Calculated properties

[PBEsol] CaAl2Si2-type Cd2BaAs2 (space group P-3m1): volume of the conventional unit cell = 133.6 Å³, number of atoms in the cell = 5
[r²SCAN] IrSc2Na3O6 (space group C2/m): volume of the conventional unit cell (24 atoms) = 270.5 Å³
[PET-OMat-S (machine-learned potential)] GeSi5 (space group C2/m): volume of the conventional unit cell (24 atoms) = 501.2 Å³, volume per atom = 20.89 Å³
[HSE06] Hf4CF3 (space group Pm-3m): volume of the conventional unit cell (Z = 1) = 108.1 Å³
[MACE-MPA-0 (machine-learned potential)] PdSbSe (space group P213): volume of the conventional unit cell = 261.5 Å³, number of atoms in the cell = 12
[r²SCAN] Be2Ir2Gd (space group I4/mmm): volume of the conventional unit cell (10 atoms) = 153.4 Å³
[r2SCAN+D3(BJ)] klockmannite CuSe: volume of the conventional unit cell = 234.0 Å³, number of atoms in the cell = 12, volume per atom = 19.50 Å³
[EAM (force field)] γ-CuTi (space group P4/nmm): volume of the conventional unit cell = 59.39 Å³, number of atoms in the cell = 4, volume per atom = 14.85 Å³
[r2SCAN+rVV10] PuCeH2Br4 (space group P-6m2): volume of the conventional unit cell = 191.9 Å³, number of formula units Z = 1
[MACE-MPA-0 (machine-learned potential)] MgHgSi2S6 (space group R3): volume of the conventional unit cell (hexagonal axes, 30 atoms) = 579.0 Å³
[r2SCAN+rVV10] Ba2Sr2O7 (space group P4/mmm): volume of the conventional unit cell (11 atoms) = 175.3 Å³
[r2SCAN+rVV10] BiF4 (space group P4/nbm): volume of the conventional unit cell (10 atoms) = 138.5 Å³
[EAM (force field)] B20 PtAl (space group P213): volume of the conventional unit cell = 122.5 Å³, number of atoms in the cell = 8, volume per atom = 15.31 Å³
[MACE-MPA-0+D3(BJ) (machine-learned potential)] Ga2Sr3P4 (space group C2/c): volume of the conventional unit cell (Z = 4) = 870.5 Å³
[PBE+U] NaMoV5O15 (space group Cm): volume of the conventional unit cell (44 atoms) = 579.0 Å³
[PBE] CoCdTe2 (space group P-4m2): volume of the conventional unit cell (Z = 1) = 121.5 Å³
[HSE06] Ga2SrAs2O7 (space group R32): volume of the conventional unit cell (hexagonal axes, 36 atoms) = 587.5 Å³
[r2SCAN+rVV10] Sn12RaTe13 (space group P1): volume of the conventional unit cell = 861.1 Å³, number of atoms in the cell = 26
[r²SCAN] AuLi7K2 (space group Amm2): volume of the conventional unit cell (Z = 2) = 581.6 Å³
[MACE-MPA-0 (machine-learned potential)] WIr2Co (space group Ama2): volume of the conventional unit cell = 220.6 Å³, number of atoms in the cell = 16
[PBE+D3(BJ)] CdPbI4 (space group P3m1): volume of the conventional unit cell (Z = 1) = 230.2 Å³
[r²SCAN] Sc3Ge4 (space group Cmcm): volume of the conventional unit cell = 530.9 Å³, number of atoms in the cell = 28, volume per atom = 18.96 Å³
[PBEsol] Li3N (space group Pm-3m): volume of the conventional unit cell = 57.34 Å³, number of atoms in the cell = 4, volume per atom = 14.33 Å³
[PBEsol] AlFeV7Ta3 (space group P3m1): volume of the conventional unit cell (12 atoms) = 169.5 Å³
[r2SCAN+D4] Ti2N2IBr (space group Cmcm): volume of the conventional unit cell (24 atoms) = 484.8 Å³, volume per atom = 20.20 Å³
[rev-vdW-DF2] Sn2Si4C3Ge3 (space group P3m1): volume of the conventional unit cell (12 atoms) = 209.8 Å³
[PBEsol] Ga2InN3 (space group I-4m2): volume of the conventional unit cell (Z = 2) = 151.7 Å³
[SevenNet-0 (machine-learned potential)] Y2La3Mg (space group P4/mmm): volume of the conventional unit cell (Z = 1) = 201.9 Å³
[SevenNet-0 (machine-learned potential)] PuF3 (space group P63/m): volume of the conventional unit cell (Z = 2) = 130.3 Å³
[optB88-vdW] Sr2PoS (space group P4/mmm): volume of the conventional unit cell = 136.6 Å³, number of atoms in the cell = 4, volume per atom = 34.16 Å³
[r2SCAN+rVV10] AuPtBa2Sb2 (space group P-6m2): volume of the conventional unit cell (Z = 1) = 180.5 Å³
[PBE] Cr2ZrH2 (space group I-4): volume of the conventional unit cell = 206.0 Å³, number of formula units Z = 4